* SrEuPd<sub>4</sub>Sn<sub>4</sub> intermetallic in P4mm, tetragonal: r²SCAN energy of formation -0.76 eV/atom
* KIrPtGe2 in I-4m2: r²SCAN unscreened plasma energy of free electrons 3.02 eV, least unscreened plasma energy over polarisations 1.70 eV, lowest plasmon 13.27 eV, sunlight absorbed by an opaque piece 56 %, daylight through a 10 nm film 28 %, width of hyperbolic range 0.04 eV
* defect chalcopyrite zinc aluminum telluride: r2SCAN+rVV10 binding energy of a hydrogen-like donor 56.3 meV, orbital radius of a hydrogen-like donor 13.2 Å, static permittivity that screens a point charge 9.7
* Ag<sub>2</sub>CdSiS<sub>4</sub> in Pmn2<sub>1</sub>, orthorhombic: CAM-B3LYP onset of strong absorption (10 per μm) 6.389 eV, reflectance at 589 nm 12.16 %, refractive index at 589 nm 2.071, extinction coefficient at 589 nm 0.000, refractive index at 193 nm 2.668, extinction coefficient at 193 nm 0.158
* YZnGa intermetallic in P6<sub>3</sub>/mmc, hexagonal: r²SCAN unscreened plasma energy of free electrons 3.89 eV, least unscreened plasma energy over polarisations 2.79 eV, lowest plasmon 13.78 eV, plasmonic quality −ε1/ε2 at 633 nm 0.39, sunlight absorbed by an opaque piece 44 %, daylight through a 10 nm film 40 %
* Ba<sub>2</sub>GeSi<sub>3</sub>O<sub>10</sub> in P2<sub>1</sub>, monoclinic, calculated at 300 K: r²SCAN cubic forces at classical thermal displacements percent of harmonic 14, four phonon percent of heat carrying phonons scattering 18, tunnelling percent of conductivity 26
* C<sub>13</sub>H<sub>17</sub>BCl<sub>2</sub>N<sub>2</sub> in Cc, monoclinic: r2SCAN+rVV10 distance to the next valence band 0.00 eV
* hexagonal BN (0001)/rock-salt MgO (100): r2SCAN+rVV10 with HSE06 band edges valence offset (film less substrate) -0.22 eV, conduction offset (film less substrate) -1.40 eV
* rhodium(III) oxide(II), C-on-O substitution (C<sub>O</sub>), Wyckoff 4c, x = 0, y = 0.55, z = 0.25: HSE06 (remark: further charges may be stable) transition level above valence band (0/-1) 1.11 eV, transition level below conduction band (0/-1) 1.43 eV, transition level above valence band (-1/-2) 1.45 eV, transition level below conduction band (-1/-2) 1.09 eV
* YNiZn<sub>3</sub> intermetallic in P2<sub>1</sub>/m, monoclinic, (010)-oriented surface, 8.0 Å slab: HSE06 density of states within about 0.2 eV of the Fermi level 0.406 states/eV per atom
* CrCoAl<sub>5</sub> intermetallic in P4/mmm, tetragonal: r²SCAN unscreened plasma energy of free electrons 4.70 eV, least unscreened plasma energy over polarisations 3.99 eV, lowest plasmon 17.12 eV, sunlight absorbed by an opaque piece 46 %, daylight through a 10 nm film 26 %, width of hyperbolic range 0.00 eV
* tantalum tungsten carbide (Ta<sub>4</sub>WC<sub>5</sub>) in C2/m, monoclinic, (100)-oriented surface, 18.0 Å slab: PBEsol calculated band gap 0.00 eV